First-principles data

- tetragonal SrFe<sub>2</sub>Se<sub>4</sub> (space group I4/m): PBEsol+DMFT electronic heat capacity coefficient γ 29.246 mJ/(mol K²)
- tetragonal CaLaCo<sub>4</sub>P<sub>4</sub> (space group P4/mmm), (101) surface plane, 3.5 Å film: PBEsol+DMFT electronic heat capacity coefficient γ 82.66 mJ/(mol K²)
- cubic Mo<sub>3</sub>Rh (space group Pm-3n): PBEsol+DMFT electronic heat capacity coefficient γ 15.056 mJ/(mol K²)
- tetragonal BaRuAs (space group P4/nmm): PBEsol+DMFT electronic heat capacity coefficient γ 5.544 mJ/(mol K²)